r2SCAN predicts that VCo4Ga3 (No. 139) has a total magnetic moment per atom of 0.00 Bohr magnetons per atom.
r2SCAN+rVV10 predicts that Na2MnGeSe4 (I-4) has a ΔHf of -0.87 eV atom⁻¹.